Zn5CdSe4Te2 [P31m] by SevenNet-l3i5 (machine-learned potential) => cell volume V (Z = 1) 319.4 Å³, volume per atom 26.62 Å³
GaRhMn2 [Pmmn] by r²SCAN => cell volume V (Z = 2) 113.4 Å³
TiZrSiGe [Pmmm] by PBE => cell volume V (4 atoms) 69.21 Å³
rock salt titanium nitride by r²SCAN => unit cell volume 76.27 Å³, number of formula units Z 4, volume per atom 9.533 Å³
ZnSbP [I2_12_12_1] by r2SCAN+SOC => volume of the unit cell (Z = 4) 271.6 Å³
ordered Ga0.5Al0.5As [P3m1] by GFN1-xTB (tight binding) => volume of the unit cell (12 atoms) 273.8 Å³
CsRb4Br5 [I4/mmm] by HSE06 => unit cell volume 880.7 Å³, number of formula units Z 2
L10 CoPt [P4/mmm] by optB86b-vdW (remark: not the ground state; doubtful: the run may have ended in a false, metastable or unconverged electronic or spin state) => volume of the unit cell (Z = 1) 26.19 Å³
Nb3TiCN3 [Pm-3m] by HSE06 => unit cell volume 83.13 Å³, number of atoms in the cell 8
Ni3RuGe2Si2 [Pm] by PBEsol => conventional cell volume (8 atoms) 102.8 Å³, volume per atom 12.86 Å³
polonium tetrafluoride (PoF4) [I4_1/amd] by r²SCAN => unit cell volume (Z = 4) 284.8 Å³
Zn3MgS3Se [P3m1] by PBEsol => unit cell volume 166.6 Å³, number of atoms in the cell 8
ordered GeS0.2Te0.8 [Cm] by r²SCAN => conventional cell volume (20 atoms) 533.0 Å³
La2ZrFe9 [R-3m] by r²SCAN => cell volume (hexagonal axes) 571.3 Å³, number of formula units Z 3
Rh4Zr3Si4 [Immm] by r²SCAN => cell volume 343.6 Å³, number of atoms in the cell 22
ZnMnSrAs2 [P3m1] by r²SCAN => unit-cell volume 114.0 Å³, number of atoms in the cell 5
NdAgAs2 [P4/nmm] by r²SCAN => cell volume (Z = 2) 173.6 Å³
BiTi3 [Cmcm] by r²SCAN => unit-cell volume 301.0 Å³, number of atoms in the cell 16
cesium hexafluoroarsenate (CsAsF6) [R-3] by PBEsol => unit-cell volume (hexagonal axes, 24 atoms) 411.4 Å³
Ti3Si5C8 [P3m1] by PET-MAD-S 1.6 (machine-learned potential) => volume of the unit cell 181.9 Å³, number of formula units Z 1
β-ditantalum nitride by r²SCAN => cell volume V (Z = 3) 119.5 Å³
Fe5Mn [Cmmm] by r²SCAN => cell volume V 147.4 Å³, number of formula units Z 2, volume per atom 12.28 Å³
CdPb2SnS4 [C2/m] by LDA => unit cell volume 366.9 Å³, number of atoms in the cell 16
AlLaSr2O5 [Pbcm] by HSE06 => cell volume V (Z = 4) 518.0 Å³, volume per atom 14.39 Å³
RuFeCr2V12 [I4/mmm] by PET-OMat-S (machine-learned potential) => cell volume V (Z = 2) 412.2 Å³, volume per atom 12.88 Å³
Na6CSe [R-3m] by AM05 => unit cell volume (hexagonal axes) 653.6 Å³, number of atoms in the cell 24
CuZr2Hf [P4/mmm] by HSE06 => unit cell volume (Z = 1) 81.04 Å³
ZnCa2SrBa [P4/mmm] by PBEsol => conventional cell volume (Z = 1) 212.8 Å³
Y2CF [P-3m1] by r²SCAN => unit cell volume (8 atoms) 144.5 Å³
Ni5Ta [C2/m] by r2SCAN+rVV10 => cell volume (12 atoms) 136.5 Å³, volume per atom 11.37 Å³
Bi2ZnNa4 [R-3m] by PET-MAD-S 1.6+D3(BJ) (machine-learned potential) => cell volume (hexagonal axes, 21 atoms) 678.6 Å³
Tl2Pd3Se4 [Fmmm] by r²SCAN => cell volume V 888.8 Å³, number of formula units Z 4